Simulation summary

formula  space group  system  method  result
tetragonal BaPtGe3  No. 107  -  DFT (r2SCAN)  real part ε1 of the complex permittivity for 633 nm light 4.0; Im(ε) at 633 nm 17
Cd4ZnS5  Imm2  (010) surface, 10.2 Å film  DFT (r2SCAN)  surface formation energy 0.48 J/m²
hexagonal Rb3AuPo  No. 176  -  r²SCAN+rVV10  number of electrons in occupied 4p states per Rb atom 6.0; occupied Rb 4p band center relative to the Fermi level -13.22 eV; number of electrons in occupied 5d states per Au atom 9.8; occupied Au 5d band center relative to the Fermi level -4.26 eV; number of electrons in occupied 6p states per Po atom 5.3; occupied Po 6p band center relative to the Fermi level -2.53 eV
LiAsSe2  Cc  -  HSE06 + spin-orbit coupling  ratio of electrical conductivity to relaxation time at 600 K without doping 9.9e-05 ×10¹⁸ per Ω m s; ratio of electrical conductivity to relaxation time at 900 K without doping 0.0095 ×10¹⁸ per Ω m s